Computed values

amorphous In54Al25W12Zn9 oxide by r2SCAN+rVV10 (remark: a learned potential made the glass) -> vibrational entropy (300 K) 2.45 k_B per atom, zero-point vibrational energy 69.8 meV/atom
a-Hf0.52Ti0.48Ox by r2SCAN+rVV10 (remark: a learned potential made the glass) -> vibrational entropy (300 K) 2.26 k_B per atom, zero-point vibrational energy 71.3 meV/atom